[HSEsol] SnZrBa2O6 [P4/mmm, #123]: magnetic moment = 0.0 Bohr magnetons per atom